DFT results

Cs2Pr2NpSe6 in C2/m by r2SCAN+rVV10 -> ΔE to next VB (same spin) 0.02 eV
AgAlTe2(101)/AgInO2(01-12) by r2SCAN+rVV10 -> interface separation energy 1.25 J/m², d_min (film–substrate) 1.77 angstrom, potential step due to the interface dipole 0.536 eV
Cs6K2Au5Br3 in P4/mmm by r2SCAN+rVV10 -> calculated energy band gap 0.72 eV
YPdZn in P-62m by r²SCAN (remark: metallic, and in good metals electrons carry most of the heat) -> electronic part of the thermal conductivity at room temperature derived from the electrical resistivity via the W–F law 13 W/mK, ratio of bulk modulus to shear modulus 3.77, vl 4.19 km s⁻¹, sound velocity vT (shear mode) 1.85 km s⁻¹, mean sound velocity vm 2.09 km s⁻¹, Debye temperature (ΘD) 232 K, glass limit of κ_lat 0.61 W/mK
Au5BiS4 in P-1, No. 2 by r2SCAN+SOC -> N(E) within ~0.2 eV of EF 0.066 states/eV per atom
Y8AlSi2O16(AsO4) in P1, No. 1 by HSE -> calculated minimum vertical gap between the valence and conduction bands 5.81 eV, calculated SOC-corrected band gap 5.80 eV
ilmenite-type CuVO3 in R-3, No. 148, +3% uniaxial strain along [0001] by BLYP -> mean atomic volume 10.9 Å3/atom
amorphous HfO2-SiO2-La2O3 (molar ratio 73.2:23.7:3.1) by r2SCAN+rVV10 (remark: a learned potential made the glass) -> mass density ρm 7.602 g/cm³, tensile modulus 113.113 GPa, average coordination number of the cations 5.828, average distance between bonded atoms 2.064 angstrom, ΔEf -3.534 eV per atom